CS2O3F2 (space group P3121), scheme: MBD, parts: molecules / HSE06+TS (on r2SCAN+rVV10's structures) / lattice energy from HSE06 with the Tkatchenko–Scheffler dispersion correction: 69.8 kJ mol⁻¹